First-principles data

orthorhombic NiGe (Pnma)
functional: PBEsol
unit cell volume (Z = 4): 104.7 Å³

rhombohedral RbIrS$_{2}$ (R$\bar{3}$m)
functional: PET-MAD-S 1.6 (machine-learned potential)
volume of the conventional unit cell (hexagonal axes, 12 atoms): 253.3 Å³

triclinic Y$_{5}$W$_{4}$Mo$_{2}$O$_{26}$ (P$\bar{1}$)
functional: r2SCAN+U
volume of the unit cell (Z = 2): 1066 Å³

Li2CuClBr2 (P3m1)
functional: PET-OMat-S (machine-learned potential)
volume of the unit cell: 116.9 Å³
number of atoms in the cell: 6